DFT results

orthorhombic As6 Cs2 K1 Rb1 (Fmm2) by r2SCAN+D4 → volume of the conventional unit cell 1470 Å³, number of atoms in the cell 40, volume per atom 36.74 Å³
cubic F1 Na3 Te1 (Pm3̄m) by DFT-LDA → unit cell volume (5 atoms) 95.16 Å³
ZrHfC2 (R3m) by TM → unit cell volume (hexagonal axes) 382.9 Å³, number of formula units Z 6, volume per atom 15.96 Å³
HfZrO₄ (HZO) (P4̄m2) by SevenNet-0 (machine-learned potential) → conventional cell volume 68.97 Å³, number of atoms in the cell 6